r2SCAN+U run on LiMn₃(PO₄)₃ (space group C2/c) finished: calculated band-gap energy = 0.68 eV
r2SCAN meta-GGA run on Na₃Ag₂AuF₆ (space group C2/m), -0.8% equibiaxial strain in (001) finished: calculated band-gap energy = 2.35 eV